## CuHfF6 [R-3m], on the lattice of HfAgF6
TASK results
density of states within about 0.2 eV of the Fermi level: 0.535 states/eV per atom
spin polarisation near the Fermi level: -100 %
largest spin moment on one atom: 0.811 μB